Calculated properties

## MgAg6Al5 [Cmmm]
r2SCAN meta-GGA results
cell volume (Z = 2): 398.6 Å³